Calculated properties

SiGe3 [P-4m2] was studied in r2SCAN meta-GGA, where its unit cell volume equals 88.48 Å³ and its number of atoms in the cell equals 4. Fe2Co5Ni3 [P3m1] was studied in SevenNet-0 (machine-learned potential), where its unit cell volume equals 105.0 Å³ and its number of formula units Z equals 1. Within HSEsol, Mg7HgCd24Te32 [Fmm2] is found to have a unit cell volume of 8650 Å³ and a number of formula units Z of 4. Within r2SCAN meta-GGA, RbCaSbI6 [P312] is found to have a unit cell volume (9 atoms) of 438.3 Å³. Within r2SCAN meta-GGA, BaZn2Si [R-3m] is found to have a unit cell volume (hexagonal axes, 12 atoms) of 282.4 Å³ and a volume per atom of 23.53 Å³. Within r2SCAN meta-GGA, TaCoB2 [Pnma] is found to have a unit cell volume (16 atoms) of 150.2 Å³ and a volume per atom of 9.390 Å³. GeSiO4 [P-42_1m] was studied in rigid-ion Morse (force field), where its unit cell volume equals 106.6 Å³ and its number of formula units Z equals 2. Within r2SCAN+rVV10, TlCrCl3 [Imma] is found to have a unit cell volume (Z = 4) of 473.0 Å³.